First-principles data

trigonal MgCl₂(0001)/monoclinic HfSe₃(001) interface; r2SCAN+rVV10 with HSE06 band edges; valence band discontinuity ΔEv (positive if higher in MgCl₂) -3.29 eV; conduction band discontinuity ΔEc (positive if higher in MgCl₂) 2.88 eV
hexagonal AgCoO₂(0001)/hexagonal MoSe₂(0001) interface; r2SCAN+rVV10 with HSE06 band edges; valence band discontinuity ΔEv (positive if higher in AgCoO₂) -0.18 eV; conduction band discontinuity ΔEc (positive if higher in AgCoO₂) 1.22 eV
cubic AlAs(110)/tetragonal ZnSnAs₂(110) interface, coincidence cell 4; r2SCAN+rVV10 with dielectric-dependent hybrid r2SCAN band edges (remark: this method missed its lab check); valence band discontinuity ΔEv (positive if higher in AlAs) -0.85 eV; conduction band discontinuity ΔEc (positive if higher in AlAs) 0.77 eV
P-3m1 Ge2As2Te5(0001) on P63/mmc MoS2(0001); r2SCAN+rVV10 with HSE06 band edges; valence band discontinuity ΔEv (positive if higher in Ge₂As₂Te₅) 0.663 eV; conduction band discontinuity ΔEc (positive if higher in Ge₂As₂Te₅) -0.332 eV
orthorhombic BaGeO₃(001)/TiO₂(101) [P4₂/mnm] interface, coincidence cell 2; r2SCAN+rVV10 with HSE06 band edges; valence band discontinuity ΔEv (positive if higher in BaGeO₃) -1.61 eV; conduction band discontinuity ΔEc (positive if higher in BaGeO₃) 0.521 eV
cubic BP(110)/monoclinic Cu₂SiSe₃(010) interface; r2SCAN+rVV10 with HSE06 band edges; valence band discontinuity ΔEv (positive if higher in BP) 0.15 eV; conduction band discontinuity ΔEc (positive if higher in BP) 0.69 eV
tetragonal Cu₂ZnSiTe₄(001)/orthorhombic CaNb₂O₄(100) interface; r2SCAN+rVV10 with HSE06 band edges; valence band discontinuity ΔEv (positive if higher in Cu₂ZnSiTe₄) -0.03 eV; conduction band discontinuity ΔEc (positive if higher in Cu₂ZnSiTe₄) -1.24 eV
cubic CaF₂(110)/orthorhombic Sb₂Se₃(101) interface; r2SCAN+rVV10 with HSE06 band edges; valence band discontinuity ΔEv (positive if higher in CaF₂) -3.69 eV; conduction band discontinuity ΔEc (positive if higher in CaF₂) 4.46 eV
cubic Na₂S(110)/cubic Na₂Se(110) interface, coincidence cell 3; r2SCAN+rVV10 with HSE06 band edges; valence band discontinuity ΔEv (positive if higher in Na₂S) -0.527 eV; conduction band discontinuity ΔEc (positive if higher in Na₂S) 0.112 eV
tetragonal CdGeAs₂(110)/tetragonal MgGeAs₂(110) interface; r2SCAN+rVV10 (remark: not checked against measurements); valence band discontinuity ΔEv (positive if higher in CdGeAs₂) 0.33 eV; conduction band discontinuity ΔEc (positive if higher in CdGeAs₂) -0.77 eV
R-3m Ba3Nb2O8(01-12) on R-3m RbNdSe2(0001); r2SCAN+rVV10 with HSE06 band edges (remark: 4f levels left out); valence band discontinuity ΔEv (positive if higher in Ba₃Nb₂O₈) -2.53 eV; conduction band discontinuity ΔEc (positive if higher in Ba₃Nb₂O₈) 1.15 eV
cubic TlBr(110)/hexagonal ZnO(11-20) interface; r2SCAN+rVV10 with HSE06 band edges; valence band discontinuity ΔEv (positive if higher in TlBr) 0.488 eV; conduction band discontinuity ΔEc (positive if higher in TlBr) -0.183 eV